Cu6SnSi (Pmm2)
functional: DFT (PBE)
unit cell volume: 107.3 Å³
number of formula units Z: 1

TiCo2Al (P4/mmm)
functional: EAM (force field)
cell volume V (4 atoms): 55.49 Å³

Mg4Pd3Zn (R-3m)
functional: PET-MAD-S 1.6 (machine-learned potential)
unit-cell volume (hexagonal axes): 383.6 Å³
number of formula units Z: 3

CuZnBi (F-43m)
functional: PET-OMat-S (machine-learned potential)
unit cell volume: 250.8 Å³
number of atoms in the cell: 12
volume per atom: 20.90 Å³

HfZr3Se8 (Amm2)
functional: r2SCAN meta-GGA
unit cell volume (24 atoms): 576.4 Å³

Pb3SnSe4 (R-3m)
functional: DFT (PBEsol)
volume of the unit cell (hexagonal axes, Z = 3): 668.8 Å³

LaY2Co2 (C2/c)
functional: r2SCAN meta-GGA
cell volume: 476.4 Å³
number of formula units Z: 4

Cs2CoRhS4 (Imm2)
functional: r2SCAN meta-GGA
conventional cell volume: 463.6 Å³
number of atoms in the cell: 16
volume per atom: 28.98 Å³

CsKPdTe2 (Imm2)
functional: r2SCAN+rVV10
unit cell volume: 353.3 Å³
number of atoms in the cell: 10

Sn3S2Se (Immm)
functional: MACE-MPA-0 (machine-learned potential)
unit cell volume: 312.6 Å³
number of formula units Z: 2

Cu2Al3AsSe4 (P-4m2)
functional: r2SCAN meta-GGA
volume of the unit cell: 436.8 Å³
number of formula units Z: 2

KH3Se2O6 (potassium trihydrogen selenite) (Pbcn)
functional: AM05
cell volume: 701.8 Å³
number of formula units Z: 4
volume per atom: 14.62 Å³

Sr2GaO4 (I4/mmm)
functional: r2SCAN meta-GGA
cell volume V (14 atoms): 189.8 Å³

WB6 (P63/mmc)
functional: DFT (PBE)
unit cell volume: 108.8 Å³
number of formula units Z: 2

HfSi2O6 (C222)
functional: DFT (PBEsol)
unit cell volume (18 atoms): 305.2 Å³

BaSrH4 (P4/mmm)
functional: DFT-LDA
unit cell volume: 106.6 Å³
number of atoms in the cell: 6

Mo7Si15BAsO48 (P1)
functional: r2SCAN+U
cell volume (Z = 1): 863.3 Å³

ZrW2N3 (P-3m1)
functional: PET-OMat-S (machine-learned potential)
conventional cell volume: 65.24 Å³
number of atoms in the cell: 6
volume per atom: 10.87 Å³

USb2 (uranium diantimonide) (P4/nmm)
functional: r2SCAN+rVV10
volume of the unit cell (Z = 2): 164.7 Å³

LiGaTe2 (R-3m)
functional: SCAN
unit cell volume (hexagonal axes): 294.8 Å³
number of atoms in the cell: 12
volume per atom: 24.56 Å³

YUC2 (R-3m)
functional: r2SCAN meta-GGA
unit-cell volume (hexagonal axes, Z = 3): 193.3 Å³

Ce6HoO12 (R-3)
functional: r2SCAN meta-GGA
cell volume V (hexagonal axes, 57 atoms): 867.5 Å³
volume per atom: 15.22 Å³

TiIr (P4/mmm)
functional: HSE06 hybrid DFT
unit-cell volume: 29.49 Å³
number of atoms in the cell: 2

Au3Cd2 (C2/m)
functional: SevenNet-0 (machine-learned potential)
unit cell volume (Z = 2): 192.3 Å³

Os2Al3 (I4/mmm)
functional: DFT (PBE)
unit cell volume (Z = 2): 139.5 Å³

Sc3TiRh4BiTe3 (P-43m)
functional: r2SCAN+rVV10
conventional cell volume: 243.5 Å³
number of atoms in the cell: 12

Ag2GaAlO4 (I-4)
functional: HSE06 hybrid DFT
volume of the unit cell: 211.4 Å³
number of formula units Z: 2

TaNbO5 (I4mm)
functional: PET-OMat-S+D3(BJ) (machine-learned potential)
unit cell volume: 270.6 Å³
number of formula units Z: 2

BAl3P3As (Pm)
functional: DFT (PBEsol)
unit cell volume: 148.7 Å³
number of atoms in the cell: 8

Si3GeN4O2 (P1)
functional: DFT-LDA
unit cell volume: 121.4 Å³
number of atoms in the cell: 10

KLiMg3O4 (Cm)
functional: HSE06 hybrid DFT
volume of the unit cell (18 atoms): 222.2 Å³

BeCd2S3 (P-3m1)
functional: LDA+U
unit cell volume (6 atoms): 99.47 Å³
volume per atom: 16.58 Å³